When NiSiB₂O₆ (space group No. 148) (at 300 K) is calculated with r2SCAN+U, the heat-carrier mean free path (median) is 57 nm, the median group speed of heat-conducting phonon modes is 5.3 km/s and the median lifetime of heat-carrying phonons is 9.7 ps.
When Ba2SrBi2 (space group P-3m1) (at 600 K) is calculated with r2SCAN+rVV10, the heat-carrier mean free path (median) is 9.2 nm, the median group speed of heat-conducting phonon modes is 1.5 km/s and the median lifetime of heat-carrying phonons is 5.3 ps.
When Ni₃Cs₂S₄ (space group No. 194) (at 300 K) is calculated with r2SCAN+rVV10, the heat-carrier mean free path (median) is 26 nm, the median group speed of heat-conducting phonon modes is 2.1 km/s and the median lifetime of heat-carrying phonons is 11 ps.
When ε-VO(PO4) (space group Cc) (at 600 K) is calculated with r2SCAN meta-GGA, the heat-carrier mean free path (median) is 7.5 nm, the median group speed of heat-conducting phonon modes is 3.2 km/s and the median lifetime of heat-carrying phonons is 2.1 ps.